Calculated properties

[DFT-HSE06] chalcopyrite Ga₀.₅Al₀.₅P (remark: doubtful: it includes the strain energy of another functional's geometry): relative total energy (P4̄m2 phase taken as zero) = 0.23 meV per atom